DFT results

[r²SCAN] Rb2CaHf11N16 in P-3m1, trigonal: conventional cell volume = 454.5 Å³, number of atoms in the cell = 30, volume per atom = 15.15 Å³
[r²SCAN+rVV10] rhombohedral CsGeI3: volume of the conventional unit cell (hexagonal axes) = 630.3 Å³, number of atoms in the cell = 15
[optB88-vdW] LuSiO in R-3m, rhombohedral: unit cell volume (hexagonal axes) = 297.4 Å³, number of atoms in the cell = 18, volume per atom = 16.52 Å³
[PBEsol] PbTi2SnO6 in P4/mmm: volume of the conventional unit cell = 119.3 Å³, number of atoms in the cell = 10, volume per atom = 11.93 Å³
[PET-OMAD-S (machine-learned potential)] CdZnO2 in P3m1, trigonal: cell volume = 166.3 Å³, number of formula units Z = 3
[PET-OMat-S (machine-learned potential)] Sr4BiSb in I4mm, tetragonal: unit-cell volume (12 atoms) = 470.0 Å³
[HSE06] GaAl4P2As3 in R3m, rhombohedral: volume of the unit cell (hexagonal axes) = 655.1 Å³, number of atoms in the cell = 30
[rigid-ion Morse (force field)] SrMg5O6 in C2/m: volume of the unit cell = 259.6 Å³, number of atoms in the cell = 24